Compound & Symmetry & Case & Functional & Result \\
\hline
ScPd2In4 & P4/mmm & Pd 3d XPS peak, reference: palladium, in space group 225 & r2SCAN & electron binding energy with the Fermi level taken as zero 336.52 eV; XPS chemical shift 1.44 eV; initial-state BE shift 0.76 eV; final-state contribution to the CLS 0.68 eV \\
AlV2O4 & I41/amd & V 2p XPS peak, reference: vanadium, in space group 229 & r2SCAN & electron binding energy with the Fermi level taken as zero 512.57 eV; XPS chemical shift 0.47 eV; initial-state BE shift -0.02 eV; final-state contribution to the CLS 0.49 eV \\
Ta8CN7 & Fm-3m & C 1s XPS peak, reference: graphite, in space group 194 & r2SCAN & electron binding energy with the Fermi level taken as zero 283.68 eV; XPS chemical shift -0.72 eV; initial-state BE shift 0.40 eV; final-state contribution to the CLS -1.12 eV \\
SrAl4 & I4/mmm & Al 2p3/2 XPS peak & HSE06 & electron binding energy with the Fermi level taken as zero 72.64 eV \\
Y3WB7 & Cmcm & Y 3d XPS peak, reference: yttrium, in space group 194 & r2SCAN & electron binding energy with the Fermi level taken as zero 154.82 eV; XPS chemical shift -0.98 eV; initial-state BE shift -1.60 eV; final-state contribution to the CLS 0.62 eV \\
Ca3Hg & Pnma & Ca 2p XPS peak, reference: calcium, in space group 225 & r2SCAN & electron binding energy with the Fermi level taken as zero 346.01 eV; XPS chemical shift -0.19 eV; initial-state BE shift -0.20 eV; final-state contribution to the CLS 0.02 eV \\
Y2AuSn & Amm2 & Y 3d XPS peak, reference: yttrium, in space group 194 & r2SCAN & electron binding energy with the Fermi level taken as zero 156.50 eV; XPS chemical shift 0.70 eV; initial-state BE shift 0.47 eV; final-state contribution to the CLS 0.23 eV \\